DFT results

DFT (PBEsol) predicts that MgTiPdIn (space group F-43m, no. 216) has a cell volume V (Z = 4) of 277.3 Å³.
HSE06+D3(BJ) predicts that Al4Se3S3 (space group Cm, no. 8) has a cell volume V of 405.7 Å³ and a number of formula units Z of 2.
r²SCAN+U+rVV10 gives Ni7O8 (space group P4/mmm, no. 123) a cell volume V of 140.1 Å³ and a number of atoms in the cell of 15.
r²SCAN+rVV10 predicts that Ba4PBr2Cl (space group P2/m, no. 10) has a cell volume V of 275.7 Å³ and a number of formula units Z of 1.
HSEsol predicts that CsGaTe2 (space group C2/c) has a cell volume V (Z = 4) of 637.9 Å³.
DFT (PBEsol) predicts that Na2AlF5 (space group P4/mmm, no. 123) has a cell volume V of 107.7 Å³ and a number of formula units Z of 1.
DFT (PBEsol) gives GeGaF5 (space group C2/c) a cell volume V (28 atoms) of 382.1 Å³.
PET-OMAD-S (machine-learned potential) predicts that TaZrInAl (space group P4mm) has a cell volume V of 74.69 Å³ and a number of formula units Z of 1.
PET-MAD-S 1.6+D3(BJ) (machine-learned potential) predicts that BaScLiTe3 (space group P2_1/m, no. 11) has a cell volume V (Z = 2) of 372.7 Å³.
hybrid DFT (HSE06) predicts that Zr3AgZn2 (space group P4/mmm, no. 123) has a cell volume V (Z = 1) of 114.3 Å³.
r²SCAN+rVV10 gives MnAl2Te4 (space group I-42m, no. 121) a cell volume V of 436.9 Å³ and a number of atoms in the cell of 14.
DFT (r2SCAN) gives ordered Mg0.5Hg0.5S (space group Pmc2_1, no. 26) a cell volume V (8 atoms) of 194.2 Å³.
r²SCAN+rVV10 gives Hf2Si3Bi2 (space group Cmcm, no. 63) a cell volume V of 602.6 Å³ and a number of formula units Z of 4.
DFT (r2SCAN) predicts that BaAg2SnS4 (space group I222, no. 23) has a cell volume V (Z = 2) of 406.4 Å³.
DFT (r2SCAN) gives TiVMo2Pd2 (space group Imma, no. 74) a cell volume V of 360.8 Å³, a number of formula units Z of 4 and a volume per atom of 15.03 Å³.
DFT (LDA) predicts that LiCaHfNbO6 (space group F-43m) has a cell volume V (Z = 4) of 500.3 Å³ and a volume per atom of 12.51 Å³.